Cu on Mg's site in Cu2MgSnTe4 (space group I-42m) was studied in r2SCAN+rVV10 with HSE06 band edges, where its unpaired electrons (charge 0) equals 1 and its unpaired electrons (charge -1) equals 0.00.
Within r2SCAN with HSE06 band edges, N substituting for S in ordered Mg0.8Hg0.2S (space group R3m) (Wyckoff position 3a (0, 0, 0.15)) (remark: further charges may be stable) is found to have a unpaired electrons (charge 0) of 1 and a unpaired electrons (charge -1) of 0.00.
Within r2SCAN with HSE06 band edges, La substituting for Sr in MgO6Sr2Te (space group C2/m) (remark: further charges may be stable) is found to have a unpaired electrons (charge +1) of 0.00 and a unpaired electrons (charge 0) of 1.
F substituting for O in tetragonal O4TiZn2 (on the 8d position, fractional coordinates 0.02, 0.26, 0.25) was studied in r2SCAN with HSE06 band edges (remark: further charges may be stable), where its unpaired electrons (charge +1) equals 0.00 and its unpaired electrons (charge 0) equals 1.